{"formula": "Bi2NiF8", "sg": "C2/m", "xc": "r2SCAN+U+rVV10", "unit cell volume (22 atoms) [Å³]": 276.8}